[r2SCAN+rVV10] SrPd5(0001) [P6/mmm]/La(111) [Fm-3m] interface: interfacial work of separation = 4.09 J m⁻², minimum atom–atom distance between film and substrate = 2.64 Å, CPD = 1.67 eV
[r2SCAN+rVV10] CuAl2-structured Mo2B(101) with a TiN(001) overlayer: interfacial work of separation = 2.67 J m⁻², W_adh (upper limit 2 × metal surface energy) = 2.67 J m⁻², wetting angle = 60 deg, interfacial distance = 2.01 Å
[r2SCAN+rVV10] TiN(100) [Fm-3m]/Ga(001) [Cmce] interface: interfacial work of separation = 1.09 J m⁻², minimum atom–atom distance between film and substrate = 2.12 Å, CPD = -1.33 eV
[r2SCAN+rVV10] LaCrO3(110) [Pnma]/Ta2O5(100) [C2/c] interface: interfacial work of separation = 1.83 J m⁻², minimum atom–atom distance between film and substrate = 1.95 Å, interfacial dipole energy = -2.33 eV
[r2SCAN+rVV10] SrHfO3(001) [Pnma]/SiGe(110) [F-43m] interface: interfacial work of separation = 1.80 J m⁻², minimum atom–atom distance between film and substrate = 1.72 Å, interfacial dipole energy = -1.63 eV
[r2SCAN+rVV10] NiGe(001) [Pnma]/Bi3Se4(0001) [R-3m] interface: interfacial work of separation = 1.25 J m⁻², minimum atom–atom distance between film and substrate = 2.35 Å, CPD = -0.36 eV
[r2SCAN+rVV10] TiSb2(110) [I4/mcm]/AlGaN2(100) [Pmc21] [wurtzite (11-20)] interface (remark: this method failed a lab check: work of separation): interfacial work of separation = 1.68 J m⁻²
[r2SCAN+rVV10] SrCaSi(100) [Pnma]/Bi2Te3(0001) [R-3m] interface: interfacial work of separation = 0.86 J m⁻², minimum atom–atom distance between film and substrate = 2.60 Å